DFT results

CdSiAs2 in P-4m2; r2SCAN meta-GGA; lowest optical phonon frequency at Γ (imaginary shown as negative) 54.74 cm-1; direction-averaged CLTE at 300 K 6.006 ppm/K; average Grüneisen parameter at 300 K 0.759; CP(T = 300 K) 92.20 J/(mol K); entropy at 298.15 K 135.44 J/(mol K); vs experimental value: CdSiAs2 (I-42d): standard entropy 150.8 J/(mol K)
K4CdP2 in R-3m; PET-OMAD-S (machine-learned potential); lowest optical phonon frequency at Γ (imaginary shown as negative) 47.43 cm-1; direction-averaged CLTE at 300 K 31.31 ppm/K; in-plane (⊥ c) coefficient of linear thermal expansion at 300 K 33.32 ppm/K; CTE ∥ c at 300 K 27.31 ppm/K; average Grüneisen parameter at 300 K 1.351; CP(T = 300 K) 174.65 J/(mol K)
TaPt2 in I4/mmm; r2SCAN meta-GGA; lowest optical phonon frequency at Γ (imaginary shown as negative) 108.2 cm-1; direction-averaged CLTE at 300 K 8.836 ppm/K; in-plane (⊥ c) coefficient of linear thermal expansion at 300 K 9.756 ppm/K; CTE ∥ c at 300 K 6.996 ppm/K; average Grüneisen parameter at 300 K 2.850; CP(T = 300 K) 75.27 J/(mol K)
GaAlSb2 in P-4m2; DFT (PBEsol); lowest optical phonon frequency at Γ (imaginary shown as negative) 56.21 cm-1; direction-averaged CLTE at 300 K 5.089 ppm/K; average Grüneisen parameter at 300 K 0.604; CP(T = 300 K) 93.40 J/(mol K); entropy at 298.15 K 144.32 J/(mol K)
Sc3Al2N5 in Immm; DFT (PBEsol); lowest optical phonon frequency at Γ (imaginary shown as negative) 142.4 cm-1; direction-averaged CLTE at 300 K 8.767 ppm/K; average Grüneisen parameter at 300 K 1.986; CP(T = 300 K) 184.8 J/(mol K); entropy at 298.15 K 144.6 J/(mol K)
RhPtNiAl3 in P4mm; DFT (PBEsol); lowest optical phonon frequency at Γ (imaginary shown as negative) 82.07 cm-1; direction-averaged CLTE at 300 K 11.47 ppm/K; average Grüneisen parameter at 300 K 2.315; CP(T = 300 K) 140.28 J/(mol K); entropy at 298.15 K 176.34 J/(mol K)
SrSi2 in P4332; r2SCAN meta-GGA; lowest optical phonon frequency at Γ (imaginary shown as negative) 66.51 cm-1; direction-averaged CLTE at 300 K 11.12 ppm/K; average Grüneisen parameter at 300 K 1.339; CP(T = 300 K) 68.49 J/(mol K); entropy at 298.15 K 90.00 J/(mol K)
Ti2TaSb in P4/mmm; DFT (PBEsol); lowest optical phonon frequency at Γ (imaginary shown as negative) 125.5 cm-1; direction-averaged CLTE at 300 K 8.397 ppm/K; in-plane (⊥ c) coefficient of linear thermal expansion at 300 K 8.339 ppm/K; CTE ∥ c at 300 K 8.513 ppm/K; average Grüneisen parameter at 300 K 1.657; CP(T = 300 K) 96.52 J/(mol K)
InGa2Al2P5 in I-4m2; PET-OMAD-S (machine-learned potential); lowest optical phonon frequency at Γ (imaginary shown as negative) 60.01 cm-1; direction-averaged CLTE at 300 K 3.305 ppm/K; average Grüneisen parameter at 300 K 0.450; CP(T = 300 K) 216.7 J/(mol K); entropy at 298.15 K 269.3 J/(mol K)
Ca5S4Se in I4/mmm; DFT (PBEsol); lowest optical phonon frequency at Γ (imaginary shown as negative) 64.31 cm-1; direction-averaged CLTE at 300 K 13.34 ppm/K; average Grüneisen parameter at 300 K 1.419; CP(T = 300 K) 235.8 J/(mol K); entropy at 298.15 K 301.1 J/(mol K)
GaPO4 in I-4; PET-OMAD-S (machine-learned potential); lowest optical phonon frequency at Γ (imaginary shown as negative) 140.5 cm-1; direction-averaged CLTE at 300 K 5.488 ppm/K; average Grüneisen parameter at 300 K 0.212; CP(T = 300 K) 98.10 J/(mol K); entropy at 298.15 K 105.90 J/(mol K); vs experimental value: GaPO4 (alpha-quartz type, P3121): heat capacity 92.4 J/(mol K) (single crystal, 298 K); GaPO4 (high cristobalite, cubic, F-43m): linear thermal expansion coefficient 7.17 10⁻⁶/K (above transition at 605 C, high-temperature XRD); GaPO4 (trigonal, P3121): standard entropy 104 J/(mol K)
MgScIrRh in F-43m; PET-OMAD-S (machine-learned potential); lowest optical phonon frequency at Γ (imaginary shown as negative) 151.8 cm-1; direction-averaged CLTE at 300 K 10.32 ppm/K; average Grüneisen parameter at 300 K 1.816; CP(T = 300 K) 93.60 J/(mol K); entropy at 298.15 K 122.80 J/(mol K)
InGaAl2Sb4 in P-4m2; PET-OMAD-S (machine-learned potential); lowest optical phonon frequency at Γ (imaginary shown as negative) 42.18 cm-1; direction-averaged CLTE at 300 K 3.447 ppm/K; average Grüneisen parameter at 300 K 0.378; CP(T = 300 K) 187.60 J/(mol K); entropy at 298.15 K 300.24 J/(mol K)
MgIn2GeN4 in I-42m; DFT (PBEsol); lowest optical phonon frequency at Γ (imaginary shown as negative) 138.1 cm-1; direction-averaged CLTE at 300 K 4.114 ppm/K; average Grüneisen parameter at 300 K 0.780; CP(T = 300 K) 148.88 J/(mol K); entropy at 298.15 K 151.04 J/(mol K)
PtPd in Pmmn; r2SCAN meta-GGA; lowest optical phonon frequency at Γ (imaginary shown as negative) 80.68 cm-1; direction-averaged CLTE at 300 K 10.19 ppm/K; average Grüneisen parameter at 300 K 2.530; CP(T = 300 K) 51.60 J/(mol K); entropy at 298.15 K 78.76 J/(mol K)
Mg2Y in I4/mmm; DFT (PBEsol); lowest optical phonon frequency at Γ (imaginary shown as negative) 153.9 cm-1; direction-averaged CLTE at 300 K 16.68 ppm/K; average Grüneisen parameter at 300 K 1.261; CP(T = 300 K) 74.46 J/(mol K); entropy at 298.15 K 107.10 J/(mol K)